Compound & Symmetry & Method & Result \\
\hline
Co₂Ga₄IrNi & R3̄m & PET-OMat-S (machine-learned potential) & unit cell volume (hexagonal axes, Z = 3) 307.0 Å³; volume per atom 12.79 Å³ \\
NaLi2Bi & Fm-3m & DFT (r2SCAN) & conventional cell volume 336.2 Å³; number of atoms in the cell 16 \\
AlInPAs & R3m & DFT-PBE & cell volume V (hexagonal axes) 299.2 Å³; number of formula units Z 3; volume per atom 24.93 Å³ \\
PbSi₃ & C2/m & PET-MAD-S 1.6 (machine-learned potential) & volume of the unit cell 390.6 Å³; number of atoms in the cell 16 \\
O₂SZr₃ & P6₃/mmc & MACE-MPA-0 (machine-learned potential) & conventional cell volume 176.4 Å³; number of atoms in the cell 12 \\
Cu₂Se₃SiTeZn & Cm & DFT (r2SCAN) & unit cell volume 358.2 Å³; number of formula units Z 2 \\
C₁₀H₁₂Sb₂O₄ & P1̄ & r²SCAN+D3(BJ)-ATM & unit cell volume 332.1 Å³; number of atoms in the cell 28; volume per atom 11.86 Å³ \\
LaNbO₆Sr₂ & P4/mmm & DFT-PBE & cell volume V (Z = 1) 164.3 Å³ \\